DFT results

Compound & Space group & Theory & Result & observed \\
\hline
Cu6BiSe6 & Pnma & r²SCAN & E_above_hull 28 meV/atom; cohesive energy per atom 3.35 eV atom⁻¹; N(EF) 0.29 per eV per atom; band value of the electronic specific heat coefficient 8.8 mJ/(mol K²); crystallographic density Dx 6.81 g/cm^3; formation enthalpy with spin-orbit coupling -0.197 eV atom⁻¹ & - \\
NdCo2Si2 & I4/mmm & r²SCAN & E_above_hull 5 meV/atom; N(EF) 0.47 per eV per atom; band value of the electronic specific heat coefficient 5.50 mJ/(mol K²); crystallographic density Dx 6.91 g/cm^3 & - \\
BeO & P6_3/m & r²SCAN & min. optical phonon freq. at Γ (imag. as negative) 244.8 cm^-1; average linear CTE at 300 K 3.926 ×10⁻⁶ K⁻¹; overall Grueneisen parameter (T = 300 K) 0.766; constant-pressure heat capacity (Cp) at 300 K 26.76 J/(mol K); entropy at 298.15 K 16.536 J/(mol K) & BeO (P63mc): linear thermal expansion coefficient = 8 10⁻⁶/K (ceramic, sintered substrate), Grüneisen parameter = 1.19 (298 K), heat capacity = 25.52 J/(mol K) (298 K), standard entropy = 14 J/(mol K) (298 K) \\
CoIr3 & P-6m2 & PBEsol+DMFT & electronic heat capacity coefficient 25.896 mJ/(mol K²) & - \\